## Eu(OH)Cl (P6_3mc, hexagonal)
r²SCAN results
cell volume per atom: 18.0 Å³/atom